With hybrid DFT (HSE06), we obtain for Ca₂Si₅N₈ in P2₁ a theoretical band gap of 4.5 eV. As measured, Ca2Si5N8 (monoclinic, Cc) has an optical gap of 4.44 eV.